Ba$_2$MgO$_6$W (space group Fm-3m), temperature: 300, mass of: Mg, mass: 55.9 | Boltzmann equation in PET-MAD, on a structure that the potential relaxed and DFT didn't, with Mg's mass set to 55.9 | MLIP-BTE ⟨κ$_l$⟩ at room temperature with one element assigned a different mass: 6.62 W/m-K | phonon thermal conductivity κ$_{ph}$ in the best heat-conducting direction at room temperature with the mass of one atomic species altered (Boltzmann transport, machine learning interatomic potential): 6.62 W/m-K | smallest eigenvalue of κ$_{lat}$ (MLIP, phonon BTE, T = 300 K, one element's mass altered): 6.62 W/m-K | ratio of κ$_{ph}$ along the most conductive direction to that along the least conductive at room temperature with one element assigned a different mass (Boltzmann transport, ML force field): 1.00 | average κ$_L$ at room temperature without isotope scattering (MLIP, BTE, one element's mass altered): 6.71 W/m-K | average phonon linewidth-to-frequency ratio at room temperature from the Boltzmann transport equation using a machine-learned potential with the mass of one element altered: 1.39 %